Calculated properties

Compound  Space group  Theory  Result
Ba3In9Sn2  Immm  r²SCAN  perceptual lightness L* 83; CIELAB a* 0.00; CIELAB b* -1; CIELAB chroma C* 1
Mg2Pd3Sc3  P6_3/mcm  r²SCAN  wavelength of the dip in R(λ) 410 nm; reflectance at the dip 40 %